Computed values

crystal	space group	case	theory	remark	result
chalcopyrite BeSnP$_{2}$	-	$\mathrm{V_{Be}}$ defect, in the growth that favours it most	r2SCAN with HSE06 band edges	further charges may be stable	E$_{f}$(q = +3, E$_{F}$ = E$_{VBM}$) 2.07 eV; E$_{f}$(q = +2, E$_{F}$ = E$_{VBM}$) 1.25 eV; E$_{f}$(q = +1, E$_{F}$ = E$_{VBM}$) 1.57 eV; E$_{f}$(q = 0, E$_{F}$ = E$_{VBM}$) 2.24 eV; E$_{f}$(q = -1, E$_{F}$ = E$_{VBM}$) 3.15 eV; E$_{f}$(q = -2, E$_{F}$ = E$_{VBM}$) 4.02 eV
In$_{2}$TeSe$_{2}$	I4$_{1}$md, #109	$\mathrm{Se_{Te}}$ defect, in the growth that favours it most	r2SCAN+rVV10 with HSE06 band edges	-	E$_{f}$(q = +1, E$_{F}$ = E$_{VBM}$) 0.16 eV; E$_{f}$(q = 0, E$_{F}$ = E$_{VBM}$) 0.22 eV; E$_{f}$(q = -1, E$_{F}$ = E$_{VBM}$) 2.81 eV; E$_{f}$(q = -2, E$_{F}$ = E$_{VBM}$) 4.66 eV
Ba$_{2}$NH	R$\bar{3}$m, #166	$\mathrm{Fe_{Ba}}$ defect, in the growth that favours it most	r2SCAN with HSE06 band edges	further charges may be stable	E$_{f}$(q = +1, E$_{F}$ = E$_{VBM}$) 0.07 eV
CuMgVO$_{4}$	Cmcm, #63	$\mathrm{F_{O}}$ defect, site 8g at 0.25 0.02 0.25, in the growth that favours it most	r2SCAN with HSE06 band edges	further charges may be stable	E$_{f}$(q = +1, E$_{F}$ = E$_{VBM}$) 0.18 eV; E$_{f}$(q = 0, E$_{F}$ = E$_{VBM}$) 1.62 eV; E$_{f}$(q = -1, E$_{F}$ = E$_{VBM}$) 5.13 eV
K$_{3}$Zn$_{2}$F$_{7}$	I4/mmm, #139	$\mathrm{K_{i}}$ defect, in the growth that favours it most	r2SCAN with HSE06 band edges	-	E$_{f}$(q = 0, E$_{F}$ = E$_{VBM}$) 4.49 eV
ordered Hf$_{0.5}$Zr$_{0.5}$O$_{2}$	P$\bar{1}$, #2	$\mathrm{N_{O}}$ defect, site 2i at 0.43 0.17 0.34, in the growth that favours it most	r2SCAN with HSE06 band edges	further charges may be stable	E$_{f}$(q = +3, E$_{F}$ = E$_{VBM}$) -2.31 eV; E$_{f}$(q = 0, E$_{F}$ = E$_{VBM}$) 2.24 eV; E$_{f}$(q = -1, E$_{F}$ = E$_{VBM}$) 4.28 eV
Cs2ZrF6	P-3m1	Al on Zr's site, in the growth that favours it most	r2SCAN with HSE06 band edges	further charges may be stable	E$_{f}$(q = 0, E$_{F}$ = E$_{VBM}$) -0.02 eV; E$_{f}$(q = -1, E$_{F}$ = E$_{VBM}$) 3.88 eV
Ge2SiAs3	C2/m	interstitial H, in the growth that favours it most	r2SCAN+rVV10 with HSE06 band edges	-	E$_{f}$(q = +1, E$_{F}$ = E$_{VBM}$) 1.23 eV; E$_{f}$(q = -1, E$_{F}$ = E$_{VBM}$) 2.34 eV